r²SCAN with spin–orbit coupling run on Ba2PtHfO6 (Fm-3m), electrons finished: peak τ-scaled power factor σS²/τ at 300 K = 38 ×10¹⁰ W/(m K² s), peak τ-scaled power factor σS²/τ at 600 K = 84 ×10¹⁰ W/(m K² s), peak τ-scaled power factor σS²/τ at 900 K = 120 ×10¹⁰ W/(m K² s)
HSE06 with spin–orbit coupling run on Ca4Bi2O9 (P-3c1, trigonal), mobile electrons finished: peak τ-scaled power factor σS²/τ at 300 K = 3.0 ×10¹⁰ W/(m K² s), peak τ-scaled power factor σS²/τ at 600 K = 7.7 ×10¹⁰ W/(m K² s), peak τ-scaled power factor σS²/τ at 900 K = 12 ×10¹⁰ W/(m K² s)
HSE06 with spin–orbit coupling run on Ba5As2O2 (Ima2), electrons finished: peak τ-scaled power factor σS²/τ at 300 K under the constraint abs(S) ≥ 100 μV K⁻¹ = 2.1 ×10¹⁰ W/(m K² s)
HSE06 with spin–orbit coupling run on PtAu2F6 (P2_1/c, monoclinic), mobile electrons finished: peak τ-scaled power factor σS²/τ at 300 K = 13 ×10¹⁰ W/(m K² s), peak τ-scaled power factor σS²/τ at 600 K = 28 ×10¹⁰ W/(m K² s), peak τ-scaled power factor σS²/τ at 900 K = 38 ×10¹⁰ W/(m K² s)
HSE06 with spin–orbit coupling run on K2AgVS4 (Fddd), holes finished: peak τ-scaled power factor σS²/τ at 300 K = 9.6 ×10¹⁰ W/(m K² s), peak τ-scaled power factor σS²/τ at 600 K = 23 ×10¹⁰ W/(m K² s), peak τ-scaled power factor σS²/τ at 900 K = 37 ×10¹⁰ W/(m K² s)
HSE06 with spin–orbit coupling run on BaPdAs2 (Cmcm, orthorhombic), p-type transport finished: peak τ-scaled power factor σS²/τ at 300 K = 0.36 ×10¹⁰ W/(m K² s), peak τ-scaled power factor σS²/τ at 600 K = 0.15 ×10¹⁰ W/(m K² s)
r²SCAN with spin–orbit coupling run on Al(SO4)F (C2/c, monoclinic), mobile electrons finished: peak τ-scaled power factor σS²/τ at 300 K = 3.0 ×10¹⁰ W/(m K² s), peak τ-scaled power factor σS²/τ at 600 K = 8.4 ×10¹⁰ W/(m K² s), peak τ-scaled power factor σS²/τ at 900 K = 15 ×10¹⁰ W/(m K² s)
r²SCAN with spin–orbit coupling run on 6H hexagonal perovskite Ba3SrTa2O9, mobile electrons finished: peak τ-scaled power factor σS²/τ at 900 K = 14 ×10¹⁰ W/(m K² s)
HSE06 with spin–orbit coupling run on cubic hafnium vanadate (Pa-3, cubic), p-type transport (remark: The holes are so heavy that they may hop rather than move in bands, which the calculation assumes) finished: peak τ-scaled power factor σS²/τ at 300 K = 14 ×10¹⁰ W/(m K² s), peak τ-scaled power factor σS²/τ at 600 K = 14 ×10¹⁰ W/(m K² s)
r²SCAN with spin–orbit coupling run on Ca3AsCl3 (Pm-3m, cubic), mobile electrons finished: peak τ-scaled power factor σS²/τ at 300 K = 12 ×10¹⁰ W/(m K² s), peak τ-scaled power factor σS²/τ at 600 K = 35 ×10¹⁰ W/(m K² s), peak τ-scaled power factor σS²/τ at 900 K = 63 ×10¹⁰ W/(m K² s)
HSE06 with spin–orbit coupling run on magnesium orthovanadate (Mg3V2O8) (Cmce, orthorhombic), mobile electrons (remark: The electrons are so heavy that they may hop rather than move in bands, which the calculation assumes) finished: peak τ-scaled power factor σS²/τ at 300 K = 10 ×10¹⁰ W/(m K² s), peak τ-scaled power factor σS²/τ at 600 K = 12 ×10¹⁰ W/(m K² s), peak τ-scaled power factor σS²/τ at 900 K = 11 ×10¹⁰ W/(m K² s)
HSE06 with spin–orbit coupling run on Sb2Se2S (R-3m, rhombohedral), p-type transport finished: peak τ-scaled power factor σS²/τ at 300 K = 19 ×10¹⁰ W/(m K² s), peak τ-scaled power factor σS²/τ at 600 K = 46 ×10¹⁰ W/(m K² s)
HSE06 with spin–orbit coupling run on pyrite-type platinum dinitride, p-type transport finished: peak τ-scaled power factor σS²/τ at 300 K = 27 ×10¹⁰ W/(m K² s), peak τ-scaled power factor σS²/τ at 600 K = 83 ×10¹⁰ W/(m K² s), peak τ-scaled power factor σS²/τ at 900 K = 150 ×10¹⁰ W/(m K² s)
HSE06 with spin–orbit coupling run on Zn4OF6 (P4_2/nmc, tetragonal), mobile electrons finished: peak τ-scaled power factor σS²/τ at 300 K = 2.7 ×10¹⁰ W/(m K² s), peak τ-scaled power factor σS²/τ at 600 K = 7.5 ×10¹⁰ W/(m K² s), peak τ-scaled power factor σS²/τ at 900 K = 13 ×10¹⁰ W/(m K² s)
HSE06 with spin–orbit coupling run on LTP (LiTi2(PO4)3) (R-3c, rhombohedral), mobile electrons (remark: The electrons are so heavy that they may hop rather than move in bands, which the calculation assumes) finished: peak τ-scaled power factor σS²/τ at 300 K = 5.0 ×10¹⁰ W/(m K² s), peak τ-scaled power factor σS²/τ at 600 K = 6.9 ×10¹⁰ W/(m K² s), peak τ-scaled power factor σS²/τ at 900 K = 7.9 ×10¹⁰ W/(m K² s)
HSE06 with spin–orbit coupling run on CaAuScSe3 (P2_1/m, monoclinic), mobile electrons finished: peak τ-scaled power factor σS²/τ at 300 K = 3.1 ×10¹⁰ W/(m K² s), peak τ-scaled power factor σS²/τ at 600 K = 8.2 ×10¹⁰ W/(m K² s), peak τ-scaled power factor σS²/τ at 900 K = 14 ×10¹⁰ W/(m K² s)